DFT results

| Crystal | System | Functional | Remark | Result |
|---|---|---|---|---|
| O as an interstitial at the interface of Sc3Si5(11-20) on Si(001) | 1.12×10¹⁴ per cm² | HSE06 | another sort of site lies lower; this method puts another site lower; an idealized interface; the same calculation in r2SCAN failed its lab check | ΔE (interstitial in Si bulk minus main interface site) 1.45 eV; E_rel of the interface interstitial vs. the main interface site -0.06 eV; E(interstitial in Sc3Si5 bulk) − E(main interface site) 1.08 eV |
| Ru in place of Ni at the interface of NiSi(010) on Si(001) | 1.69×10¹⁴ per cm² | r2SCAN | an idealized interface; this method failed its lab check | relative energy when substituting for Si in the bulk-like region of Si (main interface site = 0) 2.45 eV; energy at the Ni site in the second atomic layer of NiSi relative to the main interface site 0.00 eV; ΔE vs. main interface site (Ni site, 3rd atomic layer of NiSi) 0.18 eV; substitutional impurity energy on the nickel site in the bulk region of NiSi, referenced to the principal interface site 0.35 eV |
| Mg incorporated on Al or Ga sites at the Al0.5Ga0.5As/GaAs(001) heterojunction interface | areal density 1.56 × 10¹⁴ cm⁻² | r2SCAN | - | substitutional impurity energy on the gallium site in the bulk region of GaAs, referenced to the principal interface site -0.01 eV; ΔE vs. main interface site (Ga site, GaAs atomic layer 8) 0.00 eV; E(Ga site, 4th atomic layer of GaAs) − E(main interface site) 0.02 eV; energy at the Ga site in the second atomic layer of GaAs relative to the main interface site 0.02 eV; site energy w.r.t. the main interface site (substituting for Al, 1st Al0.5Ga0.5As atomic layer) 0.03 eV; site energy w.r.t. the main interface site (substituting for Ga, 1st Al0.5Ga0.5As atomic layer) 0.00 eV |
| Al(001) contact on Ge(001) with interfacial Ge replaced by P | areal density 1.55 × 10¹⁴ cm⁻² | r2SCAN | an idealized interface; this method failed its lab check | relative energy when substituting for Al in the bulk-like region of Al (main interface site = 0) 0.81 eV |
| Ga in place of Ge or Si at the interface of Ge on Si(001) | 1.69×10¹⁴ per cm² | r2SCAN | - | relative energy when substituting for Si in the bulk-like region of Si (main interface site = 0) 0.53 eV; substitutional dopant energy in the sixth silicon atomic layer from the interface, referenced to the primary interface site 0.50 eV; E(Si site, 3rd atomic layer of Si) − E(main interface site) 0.39 eV; ΔE (substituting for Si in Si atomic layer 2, relative to the main interface site) 0.34 eV; relative energy E_rel on a lattice site in the 1st atomic plane of Si (main interface site taken as zero) 0.18 eV; relative energy E_rel on a lattice site in the 1st atomic plane of Ge (main interface site taken as zero) 0.13 eV |
| As in place of Si at the interface of Ti3SiC2(0001) on 4H-SiC(0001) | 3.05×10¹⁴ per cm² | HSE06 | a lone dopant may differ; an idealized interface; the same calculation in r2SCAN failed its lab check on Si and Ge | relative energy of the dopant on a bulk-like Si site in 4H-SiC, referenced to the main interface site 1.90 eV; ΔE for Si-site substitution in atomic layer 3 of 4H-SiC, relative to the main interface site 1.26 eV; substitutional site energy at Si in the 4H-SiC atomic layer nearest the interface, measured from the main interface site 0.00 eV; substitutional impurity energy on the silicon site in the bulk region of Ti3SiC2, referenced to the principal interface site -2.05 eV |
| interstitially incorporated Cl at the SiO2/Si(110) boundary, abrupt interface structure | areal density 1.59 × 10¹⁴ cm⁻² | r2SCAN | another sort of site lies lower; a nearly equal site gives another shift; energies inside the oxide are probably several eV too high; a lone dopant may differ; an idealized interface; this method failed its lab check | ΔE (interstitial in Si bulk minus main interface site) 2.12 eV; site preference energy for O substitution in the interface, measured from the main interface site -1.11 eV; E_rel of the interface interstitial vs. the main interface site 0.00 eV; substitutional impurity energy on the oxygen site in the bulk region of SiO2, referenced to the principal interface site 0.54 eV; E(interstitial in SiO2 bulk) − E(main interface site) 1.21 eV |
| Si(001)/TiN(001) heterointerface with Ge atoms occupying Si sites | areal density 1.35 × 10¹⁴ cm⁻² | r2SCAN | an idealized interface; this method failed its lab check | relative energy when substituting for Si in the bulk-like region of Si (main interface site = 0) 0.16 eV; energy at the substitutional site in the seventh Si atomic layer relative to the main interface site 0.16 eV; E(Si site, 3rd atomic layer of Si) − E(main interface site) 0.10 eV; ΔE (substituting for Si in Si atomic layer 2, relative to the main interface site) 0.09 eV; relative energy E_rel on a lattice site in the 1st atomic plane of Si (main interface site taken as zero) 0.00 eV |